Calculated properties

sodium metasilicate in Cmc2_1, no. 36 was studied in DFT-PBE, where its unit cell volume equals 318.9 Å³ and its number of atoms in the cell equals 24. Within rSCAN, YNbAl4 in F-43m, no. 216 is found to have a unit-cell volume of 427.5 Å³, a number of formula units Z of 4 and a volume per atom of 17.81 Å³. Within DFT (r2SCAN), defect chalcopyrite zinc aluminum selenide is found to have a volume of the conventional unit cell (Z = 2) of 338.5 Å³. FeCoNiAu3 in Pm, no. 6 was studied in DFT (r2SCAN), where its unit cell volume equals 86.89 Å³ and its number of atoms in the cell equals 6. VSi3C4 in P3m1, no. 156 was studied in DFT (r2SCAN), where its conventional cell volume (8 atoms) equals 85.24 Å³. Within AM05, Rb2GeS3 in C2/m, no. 12 is found to have a unit-cell volume (24 atoms) of 762.7 Å³. Within DFT-PBEsol, AgAlO2 in Pna21 is found to have a unit-cell volume (16 atoms) of 201.0 Å³. Within DFT (LDA), Rb2S in P42/mnm is found to have a unit cell volume (Z = 2) of 259.7 Å³ and a volume per atom of 43.28 Å³. Sc2CuAl3 in R-3m, no. 166 was studied in MACE-MPA-0 (machine-learned potential), where its cell volume V (hexagonal axes) equals 312.3 Å³ and its number of atoms in the cell equals 18. Within DFT-PBEsol, Sn2Hg3Se2Te3 in C2/m, no. 12 is found to have a cell volume V of 532.2 Å³, a number of formula units Z of 2 and a volume per atom of 26.61 Å³. Within TM, KAgO2 in C2/c is found to have a volume of the unit cell (16 atoms) of 308.8 Å³. Within r2SCAN+rVV10, AuAsTe in P2_13, no. 198 is found to have a unit-cell volume (12 atoms) of 284.0 Å³ and a volume per atom of 23.67 Å³. Within MACE-MPA-0 (machine-learned potential), tetragonal LaOCl in P4/nmm is found to have a unit cell volume of 117.4 Å³, a number of formula units Z of 2 and a volume per atom of 19.57 Å³. Within DFT (r2SCAN), BaMn3FeF11 in P6_3, no. 173 is found to have a unit-cell volume of 445.1 Å³ and a number of atoms in the cell of 32. Within r2SCAN+D3(BJ), Mg3Zn2O5 in C2/m, no. 12 is found to have a unit cell volume of 186.8 Å³ and a number of formula units Z of 2. Within PET-OMAD-S (machine-learned potential), In5AlN6 in P31m, no. 157 is found to have a unit cell volume of 174.5 Å³ and a number of formula units Z of 1. α-iron disilicide was studied in DFT-PBEsol, where its cell volume V (Z = 1) equals 36.65 Å³. Within revPBE, beta′-AgCd is found to have a conventional cell volume (2 atoms) of 40.12 Å³ and a volume per atom of 20.06 Å³. Hg7P6Br4 in P2_1/c, no. 14 was studied in DFT (r2SCAN), where its conventional cell volume equals 881.3 Å³ and its number of formula units Z equals 2. Within DFT (r2SCAN), Hf12TlInGe4C6 in P-6 is found to have a unit-cell volume of 395.0 Å³ and a number of formula units Z of 1. Within MACE-MPA-0 (machine-learned potential), mercury telluride in P6_422, no. 181 is found to have a unit cell volume of 193.4 Å³ and a number of formula units Z of 3. MgTiN2 in Pnma, no. 62 was studied in DFT (r2SCAN), where its unit cell volume equals 183.0 Å³ and its number of atoms in the cell equals 16. Hf4Al3 in P6/mmm, no. 191 was studied in TM, where its conventional cell volume (Z = 1) equals 131.0 Å³ and its volume per atom equals 18.71 Å³. VW in Pm-3m, no. 221 was studied in DFT (r2SCAN), where its volume of the conventional unit cell equals 28.82 Å³ and its number of atoms in the cell equals 2.